According to r²SCAN, Ge2V (No. 180) has a V 3d PDOS per atom integrated over occupied states of 4.1, a centre of gravity of the occupied V 3d states with respect to the Fermi energy of -1.79 eV, a Ge 4s PDOS per atom integrated over occupied states of 1.4, a centre of gravity of the occupied Ge 4s states with respect to the Fermi energy of -8.85 eV, a Ge 4p PDOS per atom integrated over occupied states of 2.7 and a centre of gravity of the occupied Ge 4p states with respect to the Fermi energy of -4.42 eV.
According to r²SCAN, Fe3SnTa2 (No. 194) has a Sn 5p PDOS per atom integrated over occupied states of 3.2 and a centre of gravity of the occupied Sn 5p states with respect to the Fermi energy of -4.14 eV.
At the r2SCAN+rVV10 level, UH8C14O6 (No. 12) shows a C 2p PDOS per atom integrated over occupied states of 2.7, a normalized first moment of the occupied C 2p projected density of states about the VBM of -4.63 eV, an O 2p PDOS per atom integrated over occupied states of 4.5 and a normalized first moment of the occupied O 2p projected density of states about the VBM of -3.61 eV.
According to r2SCAN+rVV10, C20H24N2O14Rb2 (No. 2) has a N 2p PDOS per atom integrated over occupied states of 3.4, a normalized first moment of the occupied N 2p projected density of states about the VBM of -5.55 eV, a H 1s PDOS per atom integrated over occupied states of 0.5 and a normalized first moment of the occupied H 1s projected density of states about the VBM of -5.54 eV.
At the r²SCAN level, TlAlF4 (C2/c) shows a F 2p PDOS per atom integrated over occupied states of 5.7 and a normalized first moment of the occupied F 2p projected density of states about the VBM of -3.12 eV.
At the r2SCAN+U level, MnO8P2Ti (No. 146) shows an O 2p PDOS per atom integrated over occupied states of 5.0 and a normalized first moment of the occupied O 2p projected density of states about the VBM of -4.78 eV.
At the r²SCAN level, Ag2Sn3Y2 (No. 63) shows a Sn 5p PDOS per atom integrated over occupied states of 3.1 and a centre of gravity of the occupied Sn 5p states with respect to the Fermi energy of -3.12 eV.
At the r²SCAN level, AlAuFe2 (No. 139) shows a Fe 3d PDOS per atom integrated over occupied states of 6.7, a centre of gravity of the occupied Fe 3d states with respect to the Fermi energy of -2.67 eV, an Au 5d PDOS per atom integrated over occupied states of 9.6, a centre of gravity of the occupied Au 5d states with respect to the Fermi energy of -5.91 eV, an Al 3p PDOS per atom integrated over occupied states of 2.6 and a centre of gravity of the occupied Al 3p states with respect to the Fermi energy of -4.14 eV.
At the r²SCAN level, Al2AsNi9 (No. 123) shows an As 4p PDOS per atom integrated over occupied states of 3.7 and a centre of gravity of the occupied As 4p states with respect to the Fermi energy of -5.80 eV.
According to r2SCAN+rVV10, AgFeSb6 (No. 12) has a Sb 5p PDOS per atom integrated over occupied states of 3.3 and a centre of gravity of the occupied Sb 5p states with respect to the Fermi energy of -3.29 eV.
At the r²SCAN level, KSi (No. 218) shows a K 3p PDOS per atom integrated over occupied states of 6.0, a normalized first moment of the occupied K 3p projected density of states about the VBM of -14.82 eV, a Si 3p PDOS per atom integrated over occupied states of 3.1 and a normalized first moment of the occupied Si 3p projected density of states about the VBM of -1.82 eV.
At the r2SCAN+U+rVV10 level, Co(H2PO4)2·2H2O (No. 14) shows an O 2p PDOS per atom integrated over occupied states of 5.0 and a normalized first moment of the occupied O 2p projected density of states about the VBM of -4.02 eV.
At the r2SCAN+rVV10 level, C12H19N3O5 (No. 5) shows a N 2p PDOS per atom integrated over occupied states of 3.7 and a normalized first moment of the occupied N 2p projected density of states about the VBM of -4.68 eV.
According to r²SCAN, AuGeSc (No. 187) has a Ge 4p PDOS per atom integrated over occupied states of 3.3 and a centre of gravity of the occupied Ge 4p states with respect to the Fermi energy of -4.15 eV.
According to r²SCAN, Ba2Rh3Sn (No. 166) has a Ba 5p PDOS per atom integrated over occupied states of 5.9, a centre of gravity of the occupied Ba 5p states with respect to the Fermi energy of -13.28 eV, a Rh 4d PDOS per atom integrated over occupied states of 8.7, a centre of gravity of the occupied Rh 4d states with respect to the Fermi energy of -1.73 eV, a Sn 5s PDOS per atom integrated over occupied states of 1.4 and a centre of gravity of the occupied Sn 5s states with respect to the Fermi energy of -7.88 eV.
According to r²SCAN, Pt5Ru3 (No. 123) has a Ru 4d PDOS per atom integrated over occupied states of 7.2, a centre of gravity of the occupied Ru 4d states with respect to the Fermi energy of -3.07 eV, a Pt 5d PDOS per atom integrated over occupied states of 8.8 and a centre of gravity of the occupied Pt 5d states with respect to the Fermi energy of -4.03 eV.
At the r2SCAN+U level, Cr2GdK2O8Rb (No. 5) shows a Gd 4f PDOS per atom integrated over occupied states of 7.1, a normalized first moment of the occupied Gd 4f projected density of states about the VBM of -3.93 eV, a Cr 3d PDOS per atom integrated over occupied states of 3.9, a normalized first moment of the occupied Cr 3d projected density of states about the VBM of -4.97 eV, an O 2p PDOS per atom integrated over occupied states of 4.9 and a normalized first moment of the occupied O 2p projected density of states about the VBM of -3.92 eV.
At the r²SCAN level, PdPtSb2Sc2 (No. 6) shows a Sc 3d PDOS per atom integrated over occupied states of 1.8, a normalized first moment of the occupied Sc 3d projected density of states about the VBM of -2.63 eV, a Pd 4d PDOS per atom integrated over occupied states of 9.3, a normalized first moment of the occupied Pd 4d projected density of states about the VBM of -4.14 eV, a Pt 5d PDOS per atom integrated over occupied states of 9.0 and a normalized first moment of the occupied Pt 5d projected density of states about the VBM of -4.23 eV.
At the r2SCAN+U level, Cs4F10Np (No. 87) shows a Cs 5p PDOS per atom integrated over occupied states of 5.9, a normalized first moment of the occupied Cs 5p projected density of states about the VBM of -5.39 eV, a Np 6d PDOS per atom integrated over occupied states of 1.3, a normalized first moment of the occupied Np 6d projected density of states about the VBM of -4.70 eV, a Np 5f PDOS per atom integrated over occupied states of 3.2 and a normalized first moment of the occupied Np 5f projected density of states about the VBM of -3.11 eV.
According to r²SCAN, CaGd4O7 (No. 2) has a Gd 5d PDOS per atom integrated over occupied states of 1.2, a normalized first moment of the occupied Gd 5d projected density of states about the VBM of -2.12 eV, a Gd 4f PDOS per atom integrated over occupied states of 7.1, a normalized first moment of the occupied Gd 4f projected density of states about the VBM of -2.09 eV, an O 2p PDOS per atom integrated over occupied states of 4.9 and a normalized first moment of the occupied O 2p projected density of states about the VBM of -1.56 eV.
At the r²SCAN level, CoPt3V (No. 15) shows a V 3d PDOS per atom integrated over occupied states of 3.8, a centre of gravity of the occupied V 3d states with respect to the Fermi energy of -2.27 eV, a Co 3d PDOS per atom integrated over occupied states of 7.6, a centre of gravity of the occupied Co 3d states with respect to the Fermi energy of -2.79 eV, a Pt 5d PDOS per atom integrated over occupied states of 8.9 and a centre of gravity of the occupied Pt 5d states with respect to the Fermi energy of -3.94 eV.
According to r²SCAN, CuSn3Y3 (No. 12) has an Y 4d PDOS per atom integrated over occupied states of 2.1, a centre of gravity of the occupied Y 4d states with respect to the Fermi energy of -2.01 eV, a Cu 3d PDOS per atom integrated over occupied states of 9.7, a centre of gravity of the occupied Cu 3d states with respect to the Fermi energy of -3.40 eV, a Sn 5s PDOS per atom integrated over occupied states of 1.4 and a centre of gravity of the occupied Sn 5s states with respect to the Fermi energy of -7.80 eV.
According to r²SCAN, Cu6PdSn (No. 187) has a Sn 5p PDOS per atom integrated over occupied states of 3.3 and a centre of gravity of the occupied Sn 5p states with respect to the Fermi energy of -4.33 eV.
According to r²SCAN, Cs3Na2ScF9 (P-3m1) has a Cs 5p PDOS per atom integrated over occupied states of 5.9, a centre of gravity of the occupied Cs 5p states with respect to the Fermi energy of -4.27 eV, a Sc 3d PDOS per atom integrated over occupied states of 1.0, a centre of gravity of the occupied Sc 3d states with respect to the Fermi energy of -1.73 eV, a F 2p PDOS per atom integrated over occupied states of 5.7 and a centre of gravity of the occupied F 2p states with respect to the Fermi energy of -1.04 eV.
According to r2SCAN+rVV10, C13H14N2O2 (No. 2) has a N 2p PDOS per atom integrated over occupied states of 3.3 and a normalized first moment of the occupied N 2p projected density of states about the VBM of -6.16 eV.
At the r2SCAN+rVV10 level, BeBr4KRb (No. 11) shows a Rb 4p PDOS per atom integrated over occupied states of 6.0, a normalized first moment of the occupied Rb 4p projected density of states about the VBM of -9.18 eV, a K 3p PDOS per atom integrated over occupied states of 6.0, a normalized first moment of the occupied K 3p projected density of states about the VBM of -11.82 eV, a Br 4p PDOS per atom integrated over occupied states of 5.5 and a normalized first moment of the occupied Br 4p projected density of states about the VBM of -1.18 eV.
At the r2SCAN+U level, Cr2F6OV2 (No. 227) shows a Cr 3d PDOS per atom integrated over occupied states of 4.4, a normalized first moment of the occupied Cr 3d projected density of states about the VBM of -1.64 eV, a V 3d PDOS per atom integrated over occupied states of 3.4, a normalized first moment of the occupied V 3d projected density of states about the VBM of -1.16 eV, an O 2p PDOS per atom integrated over occupied states of 5.1 and a normalized first moment of the occupied O 2p projected density of states about the VBM of -3.68 eV.
At the r²SCAN level, C2CoGaV4 (No. 187) shows a Ga 4p PDOS per atom integrated over occupied states of 2.3, a centre of gravity of the occupied Ga 4p states with respect to the Fermi energy of -3.63 eV, a C 2p PDOS per atom integrated over occupied states of 3.3 and a centre of gravity of the occupied C 2p states with respect to the Fermi energy of -4.66 eV.
At the r2SCAN+U level, FeO12P3SnSr (No. 148) shows a Fe 3d PDOS per atom integrated over occupied states of 5.6, a normalized first moment of the occupied Fe 3d projected density of states about the VBM of -5.54 eV, a Sn 5s PDOS per atom integrated over occupied states of 0.6, a normalized first moment of the occupied Sn 5s projected density of states about the VBM of -8.46 eV, a Sn 5p PDOS per atom integrated over occupied states of 0.9 and a normalized first moment of the occupied Sn 5p projected density of states about the VBM of -5.91 eV.
At the r²SCAN level, Ga3Pt4Sr2Ti (No. 115) shows a Ga 4p PDOS per atom integrated over occupied states of 2.4 and a centre of gravity of the occupied Ga 4p states with respect to the Fermi energy of -3.25 eV.
According to r²SCAN, NiPd14Sb (No. 38) has a Sb 5p PDOS per atom integrated over occupied states of 3.1 and a centre of gravity of the occupied Sb 5p states with respect to the Fermi energy of -5.08 eV.
At the r²SCAN level, Ge2IrLa4 (No. 12) shows a La 5d PDOS per atom integrated over occupied states of 2.1, a centre of gravity of the occupied La 5d states with respect to the Fermi energy of -2.00 eV, a La 4f PDOS per atom integrated over occupied states of 0.2, a centre of gravity of the occupied La 4f states with respect to the Fermi energy of -1.78 eV, an Ir 5d PDOS per atom integrated over occupied states of 7.9 and a centre of gravity of the occupied Ir 5d states with respect to the Fermi energy of -2.89 eV.